At the r2SCAN+SOC level, Au<sub>3</sub>P<sub>11</sub> (space group No. 8) (remark: The undoped crystal's own electrons and holes change the coefficient by 10 μV/K or more up to 10¹⁸ per cm³ at 900 K, and the second set's often at heavier doping and lower temperature too. Those values hang on the gap, and on giving electrons and holes the same relaxation time. r2SCAN usually makes a gap too narrow. HSE06 gives these bands a gap of 1.06 eV) shows an electrical conductivity per relaxation time σ/τ of the undoped material at 600 K of 0.0094 ×10¹⁸ per Ω m s and an electrical conductivity per relaxation time σ/τ of the undoped material at 900 K of 0.14 ×10¹⁸ per Ω m s.
At the r2SCAN+SOC level, LaAlGe (space group I41md) (remark: The undoped crystal's own electrons and holes change the coefficient by 10 μV/K or more up to 10²⁰ per cm³ at 300 K, up to 10²¹ at 600 K and up to 10²¹ at 900 K, and the second set's often at heavier doping and lower temperature too. Those values, of which some even have their sign reversed, hang on the overlap, and on giving electrons and holes the same relaxation time. r2SCAN can close a real gap. HSE06 gives these bands no gap) shows an electrical conductivity per relaxation time σ/τ of the undoped material at room temperature of 38 ×10¹⁸ per Ω m s, an electrical conductivity per relaxation time σ/τ of the undoped material at 600 K of 54 ×10¹⁸ per Ω m s and an electrical conductivity per relaxation time σ/τ of the undoped material at 900 K of 73 ×10¹⁸ per Ω m s.
According to HSE06+SOC, ordered Ga<sub>0.5</sub>Al<sub>0.5</sub>Te (space group No. 187) has an electrical conductivity per relaxation time σ/τ of the undoped material at 600 K of 0.00014 ×10¹⁸ per Ω m s and an electrical conductivity per relaxation time σ/τ of the undoped material at 900 K of 0.0085 ×10¹⁸ per Ω m s.
According to r2SCAN+SOC, Ga<sub>2</sub>AlTe<sub>3</sub> (space group No. 12) has a largest principal value of the undoped σ/τ tensor at 900 K of 0.00088 ×10¹⁸ per Ω m s, a σ<sub>2</sub>/τ (undoped, 900 K) of 0.00085 ×10¹⁸ per Ω m s and a smallest principal value of intrinsic σ/τ at 900 K of 0.00057 ×10¹⁸ per Ω m s.